compound & space group & functional & theoretical smallest direct gap [eV] \\
\hline
Be$_{3}$SiB$_{2}$ & Pnma, no. 62 & HSE06 hybrid DFT & 0.22 \\
Ba$_{2}$LaMoO$_{6}$ & P2$_{1}$/c, no. 14 & HSE06 hybrid DFT & 1.32 \\